DFT results

compound	symmetry	method	result
thallium calcium uranium oxide Tl4CaU3O12	Im-3m	r²SCAN shifted to the HSE06 gap+SOC	photon energy hν at the 10 per micron onset of direct absorption 3.73 eV; direct-transition absorption coefficient α(589 nm) 0.00 per μm; theoretical maximum power conversion efficiency of a 0.5 μm thick solar cell from direct absorption 2.7 %
sodium aluminum hydride Na3AlH6	Fm-3m	r²SCAN shifted to the HSE06 gap	photon energy hν at the 10 per micron onset of direct absorption 5.81 eV; direct-transition absorption coefficient α(589 nm) 0.00 per μm; theoretical maximum power conversion efficiency of a 0.5 μm thick solar cell from direct absorption 0.0 %
cubic MoF6	Im-3m	r²SCAN+rVV10 shifted to the HSE06 gap	photon energy hν at the 10 per micron onset of direct absorption 6.54 eV; direct-transition absorption coefficient α(589 nm) 0.00 per μm; theoretical maximum power conversion efficiency of a 0.5 μm thick solar cell from direct absorption 0.0 %
Rb2LiYF6	Fm-3m	r²SCAN shifted to the HSE06 gap	photon energy hν at the 10 per micron onset of direct absorption 10.29 eV; direct-transition absorption coefficient α(589 nm) 0.00 per μm; theoretical maximum power conversion efficiency of a 0.5 μm thick solar cell from direct absorption 0.0 %
francium technetium chloride Fr2TcCl6	Fm-3m	r²SCAN+rVV10 shifted to the HSE06 gap	photon energy hν at the 10 per micron onset of direct absorption 4.27 eV; direct-transition absorption coefficient α(589 nm) 0.00 per μm; theoretical maximum power conversion efficiency of a 0.5 μm thick solar cell from direct absorption 0.9 %
cesium potassium chromium bromide Cs2KCrBr6	Fm-3m	r²SCAN+U+rVV10 shifted to the HSE06 gap	photon energy hν at the 10 per micron onset of direct absorption 3.69 eV; direct-transition absorption coefficient α(589 nm) 0.00 per μm; theoretical maximum power conversion efficiency of a 0.5 μm thick solar cell from direct absorption 1.4 %
rubidium lithium americium chloride Rb2LiAmCl6	Fm-3m	r²SCAN+rVV10 shifted to the HSE06 gap	photon energy hν at the 10 per micron onset of direct absorption 6.82 eV; direct-transition absorption coefficient α(589 nm) 0.00 per μm; theoretical maximum power conversion efficiency of a 0.5 μm thick solar cell from direct absorption 1.7 %
Cs2LiGdAt6	Fm-3m	r²SCAN+rVV10 shifted to the HSE06 gap	photon energy hν at the 10 per micron onset of direct absorption 4.45 eV; direct-transition absorption coefficient α(589 nm) 0.00 per μm; theoretical maximum power conversion efficiency of a 0.5 μm thick solar cell from direct absorption 1.6 %
francium sodium molybdenum fluoride Fr2NaMoF6	Fm-3m	r²SCAN+U shifted to the HSE06 gap	photon energy hν at the 10 per micron onset of direct absorption 7.80 eV; direct-transition absorption coefficient α(589 nm) 0.00 per μm; theoretical maximum power conversion efficiency of a 0.5 μm thick solar cell from direct absorption 0.0 %
potassium platinum arsenide K4PtAs2	R-3m	r²SCAN+rVV10 shifted to the HSE06 gap	photon energy hν at the 10 per micron onset of direct absorption 1.29 eV; theoretical maximum power conversion efficiency of a 0.5 μm thick solar cell from direct absorption 23.1 %
lithium aluminum nitride Li3AlN2	Ia-3	r²SCAN shifted to the HSE06 gap	photon energy hν at the 10 per micron onset of direct absorption 5.14 eV; direct-transition absorption coefficient α(589 nm) 0.00 per μm; theoretical maximum power conversion efficiency of a 0.5 μm thick solar cell from direct absorption 0.0 %
Pb2NiTeO6	Fm-3m	r²SCAN+U shifted to the HSE06 gap	photon energy hν at the 10 per micron onset of direct absorption 4.62 eV; direct-transition absorption coefficient α(589 nm) 0.00 per μm; theoretical maximum power conversion efficiency of a 0.5 μm thick solar cell from direct absorption 0.0 %